| Crystal | Symmetry | Method | Remark | Result |
|---|---|---|---|---|
| Sr₃Zn₂O₄I₂ | I4/mmm | r²SCAN+rVV10 | - | unit cell volume (Z = 2) 433.6 Å³ |
| MnVO₃ | R3̄ | DFT-PBE | - | unit cell volume (hexagonal axes) 309.6 Å³; number of atoms in the cell 30; volume per atom 10.32 Å³ |
| YTiCu2Pd4 | Pmm2 | SevenNet-l3i5 (machine-learned potential) | doubtful: it relaxed to a cell whose proportions differ from the given one's by over 8% | unit cell volume 128.2 Å³; number of formula units Z 1 |
| MgRuNiGa | F-43m | MACE-MPA-0 (machine-learned potential) | - | unit cell volume (16 atoms) 220.7 Å³ |
| Nb₃Cu₂Pb₂ | Cmmm | DFT-r2SCAN | - | unit cell volume (Z = 2) 283.5 Å³ |
| AuCu3-type YIn₃ | - | PET-MAD-S 1.6 (machine-learned potential) | - | unit cell volume 98.15 Å³; number of formula units Z 1 |
| Au₅In₄ | C2/m | DFT-r2SCAN | - | unit cell volume 369.4 Å³; number of atoms in the cell 18 |
| ZrAs | Fm-3m | DFT (LDA) | - | unit cell volume (Z = 4) 153.9 Å³ |
| Mg₃WO₆ | I4/mmm | r²SCAN+rVV10 | - | unit cell volume (40 atoms) 418.8 Å³ |
| TaPd₁₂ | Im3̄ | PET-OMat-S (machine-learned potential) | - | unit cell volume (26 atoms) 416.9 Å³ |
| Cr₃N₄ | P6̄m2 | DFT-r2SCAN | - | unit cell volume (7 atoms) 57.19 Å³; volume per atom 8.170 Å³ |
| VIrCuGa | F4̄3m | DFT-r2SCAN | - | unit cell volume 213.1 Å³; number of formula units Z 4 |
| HfWNbC₃ | I4mm | DFT-PBEsol | - | unit cell volume 132.7 Å³; number of atoms in the cell 12 |
| PNH₃Cl₃ | Cm | r²SCAN+D4 | - | unit cell volume 289.8 Å³; number of formula units Z 2 |
| CaSiO₂ | P2₁/m | DFT-r2SCAN | - | unit cell volume 119.8 Å³; number of formula units Z 2 |
| BaPt₂Sb₂ | I4/mmm | MACE-MPA-0 (machine-learned potential) | - | unit cell volume (Z = 2) 259.2 Å³ |